Simulation summary

Co5Ni7 (Cmmm); r2SCAN (remark: metallic, and in good metals electrons carry most of the heat); K/μ: 2.12; P-wave velocity VP: 6.27 km s⁻¹; transverse wave speed cT: 3.37 km s⁻¹; average sound velocity: 3.77 km s⁻¹; ΘD: 510 K; theoretical minimum κL: 1.5 W/mK
Cr3Pd12Ag (P4/mmm); r2SCAN; distance between the nearest chromium and palladium atoms: 2.72 Å; first-neighbor distance r(Pd–Pd): 2.74 Å; distance between the nearest palladium and silver atoms: 2.76 Å